Computed values

At the r²SCAN level, ZrTi5Fe6 (space group Cmmm) shows an energy above hull of 58 meV/atom, a cohesive energy of 4.92 eV/atom, a states at Fermi level of 0.19 per eV per atom, an unenhanced Sommerfeld coefficient of 5.3 mJ/(mol K²) and a density of 6.98 g/cm³.
At the r2SCAN+rVV10 level, TlSbO2 (space group C2/c) shows an isochoric heat capacity (50 K) of 33.2 J/(mol K), an isochoric heat capacity (100 K) of 51.2 J/(mol K), an isochoric heat capacity (200 K) of 73.6 J/(mol K), an isochoric heat capacity (298 K) of 84.8 J/(mol K), an isochoric heat capacity (600 K) of 95.2 J/(mol K) and an isochoric heat capacity (1000 K) of 98.0 J/(mol K).
At the r2SCAN+rVV10 level, GaGeTe3 (space group Cmc21) shows an energy above hull of 72 meV/atom, a cohesive energy of 3.07 eV/atom, a states at Fermi level of 0.46 per eV per atom, an unenhanced Sommerfeld coefficient of 5.45 mJ/(mol K²), a density of 5.88 g/cm³ and a formation energy with spin-orbit coupling of -0.152 eV/atom.
At the r²SCAN level, Ni7AsP2 (space group I4/mmm) shows an energy above hull of 34 meV/atom, a cohesive energy of 4.60 eV/atom, a states at Fermi level of 0.72 per eV per atom, an unenhanced Sommerfeld coefficient of 17.0 mJ/(mol K²) and a density of 7.92 g/cm³.